First-principles data

[rVV10] trigonal Mn₂S₆Zr (space group P3̄m1): total spin moment = 5.90 μB/formula unit
[HSE06] orthorhombic B₆O₁₂Te (space group Pnnm): total spin moment = 0.00 μB/formula unit
[r²SCAN] cubic Co₆Ni₁₆Y₆Zn (space group Fm3̄m): total spin moment = 13.50 μB/formula unit
[r²SCAN] scheelite-type sodium perrhenate: total spin moment = 0.00 μB/formula unit
[r²SCAN] monoclinic Co₂I₂O₅Sr₃ (space group C2/m): total spin moment = 0.00 μB/formula unit
[r²SCAN] monoclinic CrF₈K₂V (space group P2/c) (remark: another spin order may be lower): total spin moment = 5.00 μB/formula unit
[r2SCAN+rVV10] monoclinic Na₅InC₁₂(BH₄)₂ (space group P2₁/m): total spin moment = 0.00 μB/formula unit
[r²SCAN] cubic Fe₂GePt (space group F4̄3m): total spin moment = 5.69 μB/formula unit
[PBEsol+SOC] Sr3NiO4 (space group Pm-3m) (remark: not the ground state): total spin moment = 1.98 μB/formula unit
[r²SCAN] cubic Al₄Be₁₆Rh₃Ru (space group P4̄3m): total spin moment = 0.00 μB/formula unit
[r²SCAN] Cr7Ge (space group Pm-3) (remark: the magnetic order is undecided): total spin moment = 2.09 μB/formula unit
[LDA] L10 iron platinum (space group P4/mmm): total spin moment = 3.06 μB/formula unit
[r2SCAN+rVV10] tetragonal O₆RuSnSr₂ (space group I4/m) (remark: another spin order may be lower): total spin moment = 2.0 μB/formula unit
[r²SCAN] hexagonal LaOPZn (space group P6₃mc): total spin moment = 0.00 μB/formula unit
[r²SCAN] BaNiGe2 (space group Cmcm): total spin moment = 0.00 μB/formula unit
[r²SCAN] Li3O (space group P21/m): total spin moment = 0.00 μB/formula unit